According to r2SCAN, Sr2In2O5 (C2/m) (at 300 K) has a median MFP of heat-carrying phonons of 39 nm, a median speed of heat-carrying phonons of 3.1 km s⁻¹ and a median lifetime of heat-carrying phonons of 10 ps.
At the r²SCAN with HSE06 band edges level, a bismuth vacancy in Y3BiO3 (C2/m, no. 12) (in the growth environment that most promotes this defect) shows a formation energy with the Fermi level at midgap of 0.46 eV.